| Crystal | Space group | Method | Remark | Result |
|---|---|---|---|---|
| GaPSe4 | No. 14 | r²SCAN+rVV10 | without LO-TO splitting | maximum zone-center phonon frequency (no LO-TO splitting) 467 cm-1 |
| strontium rhodium arsenide (SrRhAs) | No. 198 | r2SCAN | - | atomic volume 23 Å³/atom |